niobium sulfide (Nb₂S) [P4/nmm] / r2SCAN / conventional cell volume (Z = 2) 105.9 Å³
Ca6N2PSb [P4/mmm] / PBEsol / cell volume (10 atoms) 213.1 Å³ / volume per atom 21.30 Å³